Computed values

Crystal  Symmetry  Case  Theory  Result  lab value
Zr4MnNiP2  Pm  -  DFT (r2SCAN)  hull distance 60 meV/atom; atomisation energy per atom 5.62 eV per atom; N(E$_{F}$) 0.48 per eV per atom; band-structure Sommerfeld coefficient γ$_{band}$ 9.04 mJ/(mol K²); ρ 6.53 g/cm³  -
EuPtGe$_{3}$  I4mm  -  DFT (r2SCAN)  S$_{vib}$ at 50 K 28.5 J/(mol K); S$_{vib}$ at 100 K 79.0 J/(mol K); S$_{vib}$ at 200 K 151.5 J/(mol K); S$_{vib}$ at 298 K 198.5 J/(mol K); S$_{vib}$ at 600 K 284.0 J/(mol K); S$_{vib}$ at 1000 K 347.5 J/(mol K)  -
Y$_{2}$Ni$_{3}$Ga  P6$_{3}$/mmc  -  DFT (r2SCAN)  hull distance 34 meV/atom; atomisation energy per atom 4.66 eV per atom; N(E$_{F}$) 0.69 per eV per atom; band-structure Sommerfeld coefficient γ$_{band}$ 9.78 mJ/(mol K²); ρ 7.33 g/cm³  -
CaRhCoP2  I-4m2  (100) surface, 5.8 Å film  PBEsol+DMFT  electronic specific heat coefficient C$_{el}$/T 4.945 mJ/(mol K²)  -
Ti$_{3}$Pd$_{2}$(101)  P4/mmm  5.6 Å film  PBEsol+DMFT  electronic specific heat coefficient C$_{el}$/T 32.925 mJ/(mol K²)  -
Cs3AgMn2Br9  P-3m1  -  r²SCAN+U+rVV10  hull distance 19 meV/atom; N(E$_{F}$) 0.13 per eV per atom; band-structure Sommerfeld coefficient γ$_{band}$ 4.8 mJ/(mol K²); ρ 4.79 g/cm³  -
K$_{2}$AuSb  Cmcm  -  r²SCAN+rVV10  S$_{vib}$ at 50 K 44.4 J/(mol K); S$_{vib}$ at 100 K 94.8 J/(mol K); S$_{vib}$ at 200 K 157.6 J/(mol K); S$_{vib}$ at 298 K 196.4 J/(mol K); S$_{vib}$ at 600 K 265.2 J/(mol K); S$_{vib}$ at 1000 K 316.0 J/(mol K)  -
BaNiPdGa  P2/m  1 + 1 superlattice  PBEsol+DMFT  electronic specific heat coefficient C$_{el}$/T 4.980 mJ/(mol K²)  -
AuZn$_{2}$  I4/mmm  -  DFT (r2SCAN)  hull distance 22 meV/atom; atomisation energy per atom 2.30 eV per atom; N(E$_{F}$) 0.24 per eV per atom; band-structure Sommerfeld coefficient γ$_{band}$ 1.68 mJ/(mol K²); ρ 11.88 g/cm³; ΔE$_{f}$ with SOC -0.187 eV per atom  -
La$_{2}$IrZn$_{2}$  C2/m  -  DFT (r2SCAN)  hull distance 24 meV/atom; atomisation energy per atom 4.13 eV per atom; N(E$_{F}$) 0.66 per eV per atom; band-structure Sommerfeld coefficient γ$_{band}$ 7.80 mJ/(mol K²); ρ 8.39 g/cm³; ΔE$_{f}$ with SOC -0.539 eV per atom  -
Ni$_{4}$Si  I4/m  -  PBEsol+DMFT  electronic specific heat coefficient C$_{el}$/T 14.505 mJ/(mol K²)  -
Zr$_{4}$VMo$_{5}$Ir$_{2}$  Amm2  -  PBEsol+DMFT  electronic specific heat coefficient C$_{el}$/T 26.68 mJ/(mol K²)  -
Hf$_{5}$Os$_{4}$Co  P4/mmm  -  PBEsol+DMFT  electronic specific heat coefficient C$_{el}$/T 10.05 mJ/(mol K²)  -
alumina (Al2O3)  R$\bar{3}$  -  PET-OMAD-S (machine-learned potential)  entropy at 298.15 K 54.75 J/(mol K)  Al2O3 (α (corundum), R-3c): standard entropy = 50.99 J/(mol K) (298 K)
Co$_{8}$Ag  I4/mmm  -  PBEsol+DMFT  electronic specific heat coefficient C$_{el}$/T 156.87 mJ/(mol K²)  -
CrRuFeGa  F$\bar{4}$3m  -  PBEsol+DMFT  electronic specific heat coefficient C$_{el}$/T 28.888 mJ/(mol K²)  -